r2SCAN predicts that La3NiGe2 in Pnma has a conventional cell volume (24 atoms) of 631.9 Å³.
r2SCAN+rVV10 gives Ge3Te4 in R-3m a conventional cell volume (hexagonal axes) of 572.2 Å³ and a number of atoms in the cell of 21.
r2SCAN predicts that La4Ru3Al5 in Amm2 has a conventional cell volume (24 atoms) of 489.4 Å³ and a volume per atom of 20.39 Å³.
PET-OMat-S (machine-learned potential) gives Ba2YFe3O8 in P4/mmm a volume of the unit cell (Z = 1) of 189.7 Å³.
r2SCAN predicts that FeIrNi6 in P4/mmm (remark: doubtful) has a unit cell volume (8 atoms) of 90.49 Å³.
r2SCAN gives AgPt2S3 in R-3m a volume of the conventional unit cell (hexagonal axes) of 691.9 Å³, a number of atoms in the cell of 36 and a volume per atom of 19.22 Å³.
PBEsol predicts that magnesium zirconium trioxide in Amm2 has a cell volume (10 atoms) of 140.4 Å³.
SevenNet-0 (machine-learned potential) predicts that BaYNO in Pca2_1 has a volume of the conventional unit cell of 350.6 Å³ and a number of formula units Z of 4.
PBE gives CoAg3Cu2 in P4mm a volume of the conventional unit cell of 88.50 Å³ and a number of atoms in the cell of 6.
PBE predicts that UWB4 in Cmmm has a unit cell volume of 251.8 Å³, a number of formula units Z of 4 and a volume per atom of 10.49 Å³.
r2SCAN predicts that Ta3Cu4 in I4/mmm has a cell volume V (Z = 2) of 201.6 Å³.
r2SCAN gives Hf3TiN4 in R-3m a cell volume (hexagonal axes) of 266.4 Å³, a number of formula units Z of 3 and a volume per atom of 11.10 Å³.
PET-MAD-S 1.6 (machine-learned potential) gives V4P in Pm-3m a unit cell volume of 78.51 Å³ and a number of formula units Z of 1.
PBEsol gives Pb2TiSnO6 in P4/mmm a cell volume V (10 atoms) of 127.7 Å³ and a volume per atom of 12.77 Å³.
PET-OMAD-S (machine-learned potential) gives YAu2 in I4/mmm a unit cell volume of 120.8 Å³, a number of formula units Z of 2 and a volume per atom of 20.14 Å³.
r2SCAN predicts that Ba3Pt7Au8 in Cmmm has a cell volume of 745.9 Å³ and a number of formula units Z of 2.
PBE0 gives CsInW2O8 in P-3m1 a conventional cell volume (Z = 1) of 251.2 Å³.
PBEsol gives NbFeB in P-62m a volume of the unit cell of 96.56 Å³ and a number of formula units Z of 3.
PET-OMat-S (machine-learned potential) gives TiCo2Al in P4/mmm a conventional cell volume of 49.51 Å³ and a number of formula units Z of 1.
r2SCAN gives YGa3O6 in P4_2/nmc a cell volume V of 410.8 Å³ and a number of atoms in the cell of 40.
LDA gives YScN2 in Pmmn a cell volume V (8 atoms) of 99.82 Å³.
PET-OMat-S (machine-learned potential) predicts that Mn2ZnAl in P4/mmm has a unit cell volume of 53.41 Å³, a number of formula units Z of 1 and a volume per atom of 13.35 Å³.
PBE gives Ca3FeCu2Pb3 in Imm2 a unit cell volume (Z = 4) of 862.2 Å³.
r2SCAN predicts that Fe4Ge3 in P-3m1 has a volume of the unit cell of 589.3 Å³ and a number of formula units Z of 6.
PET-OMat-S (machine-learned potential) predicts that Mg4SrEr in I-4m2 has a volume of the conventional unit cell of 337.3 Å³, a number of formula units Z of 2 and a volume per atom of 28.11 Å³.
PBE gives TiPtSi2 in Pmc2_1 a unit cell volume (8 atoms) of 122.7 Å³ and a volume per atom of 15.34 Å³.
r2SCAN+rVV10 predicts that mercury indium selenide in I-42m has a volume of the unit cell of 396.1 Å³, a number of atoms in the cell of 14 and a volume per atom of 28.29 Å³.
TM predicts that Sc3Pd2Ga3Si in P-62m has a cell volume (9 atoms) of 153.3 Å³ and a volume per atom of 17.03 Å³.
r2SCAN gives TiO2 in I41/amd a unit cell volume (Z = 4) of 292.2 Å³.
r2SCAN+rVV10 predicts that C6H20N4Si in P-1 has a unit-cell volume of 515.8 Å³ and a number of formula units Z of 2.
PBEsol predicts that ScCsTe2O8 in P-3m1 has a unit-cell volume of 244.1 Å³ and a number of atoms in the cell of 12.
LDA gives quaternary Heusler CrFeCoGe in F-43m a unit cell volume of 174.3 Å³ and a number of atoms in the cell of 16.